Q: What does PBEsol give for an isolated sheet of In₄SSe₃?
A: The calculated largest eigenvalue gap in the neighborhood of the Fermi level is 1.693 eV and the calculated HOMO-LUMO energy gap ΔE_HL is 1.693 eV.

Q: What does HSE06 give for a substitutional Rh impurity at the Co site in CoSbTh (F-43m) (1 in 8)?
A: The calculated largest eigenvalue gap in the neighborhood of the Fermi level is 1.114 eV and the calculated HOMO-LUMO energy gap ΔE_HL is 1.114 eV.

Task: estimate the HSEsol result for a substitutional Ga impurity at the Al site in Al₂As₄Sr₃ (C2/c) (1 in 8).
Answer: calculated largest eigenvalue gap in the neighborhood of the Fermi level 1.716 eV and calculated HOMO-LUMO energy gap ΔE_HL 1.716 eV

Task: estimate the HSE06 result for a substitutional Sn impurity at the In site (site 2 of 3) in AsIn₃P₂ (P-4m2) (1 in 24).
Answer: calculated largest eigenvalue gap in the neighborhood of the Fermi level 0.773 eV and calculated HOMO-LUMO energy gap ΔE_HL 0.000 eV